DFT results

ordered In0.5Ga0.25Al0.25O in No. 162 | PBEsol | conventional cell volume: 293.4 Å³ | number of atoms in the cell: 24 | volume per atom: 12.22 Å³
FeThI4Cl2 in C2/c | r2SCAN+U | cell volume (32 atoms): 1317 Å³ | volume per atom: 41.17 Å³
CsScS2 in No. 160 | r²SCAN | conventional cell volume (hexagonal axes): 312.0 Å³ | number of atoms in the cell: 12 | volume per atom: 26.00 Å³
MnFe14Al in No. 65 | r²SCAN | unit cell volume (32 atoms): 382.4 Å³ | volume per atom: 11.95 Å³
MoSnS4 in No. 164 | rev-vdW-DF2 | cell volume: 120.9 Å³ | number of atoms in the cell: 6
Mg2TiAu3 in No. 123 | PBEsol | cell volume V: 102.5 Å³ | number of formula units Z: 1
tetragonal perovskite BaPbO3 | MACE-MPA-0 (machine-learned potential) | unit cell volume (20 atoms): 328.2 Å³ | volume per atom: 16.41 Å³
Mg4Ag3Tl in P4/mmm | r²SCAN | volume of the unit cell: 156.2 Å³ | number of atoms in the cell: 8 | volume per atom: 19.52 Å³
NaO4I in No. 88 | CHGNet 0.3.0 (machine-learned potential) | cell volume: 345.0 Å³ | number of formula units Z: 4
TiMo2Ni9 in No. 69 | PET-OMat-S (machine-learned potential) | cell volume V: 566.1 Å³ | number of formula units Z: 4
La2GeCl2 in No. 166 | r2SCAN+rVV10 | unit cell volume (hexagonal axes, Z = 3): 459.0 Å³
Mg3CuAl3Ge2 in No. 189 | MS-PBEl | volume of the unit cell (9 atoms): 158.1 Å³ | volume per atom: 17.56 Å³
Si3Ge5 in Pm | PET-OMAD-S (machine-learned potential) | cell volume V: 172.8 Å³ | number of atoms in the cell: 8 | volume per atom: 21.60 Å³
GeSnS2Se2 in No. 8 | r2SCAN+D3(BJ) | volume of the conventional unit cell: 276.3 Å³ | number of formula units Z: 2
Cu2NiF6 in C2/c | r2SCAN+U | volume of the unit cell: 414.0 Å³ | number of formula units Z: 4
Ag2CdSiSe2Te2 in No. 42 | HSE06 | conventional cell volume (32 atoms): 919.6 Å³
Tb2Pt3Ge5 in No. 36 | r2SCAN+rVV10 | unit cell volume: 723.2 Å³ | number of atoms in the cell: 40
BaGaGeF in No. 129 | HSE03 | unit cell volume (8 atoms): 179.3 Å³
CsY2CuSe4 in Cmcm | r2SCAN+rVV10 | unit cell volume: 860.5 Å³ | number of formula units Z: 4 | volume per atom: 26.89 Å³
Zr8Fe3Ni in No. 89 | EAM (force field) (remark: doubtful: it relaxed to a cell whose proportions differ from the given one's by over 8%) | volume of the unit cell (Z = 1): 215.9 Å³
MoCr4Al in F-43m | r2SCAN+rVV10 | volume of the unit cell (Z = 4): 302.0 Å³
CuNbO3 in No. 161 | r2SCAN+U | volume of the unit cell (hexagonal axes): 335.1 Å³ | number of formula units Z: 6 | volume per atom: 11.17 Å³
He in Fm-3m | r2SCAN+rVV10 | volume of the conventional unit cell: 265.6 Å³ | number of atoms in the cell: 4 | volume per atom: 66.39 Å³
LuY2Fe3Co6 in R-3m | PBEsol | unit-cell volume (hexagonal axes, Z = 3): 501.3 Å³